Computed values

PtCoSi<sub>2</sub> (P2<sub>1</sub>, #4) was studied in MACE-MPA-0 (machine-learned potential), where its conventional cell volume (8 atoms) equals 101.2 Å³ and its volume per atom equals 12.65 Å³.

HgCdSeTe (P3m1, #156) was studied in PBEsol, where its conventional cell volume (4 atoms) equals 126.3 Å³ and its volume per atom equals 31.58 Å³.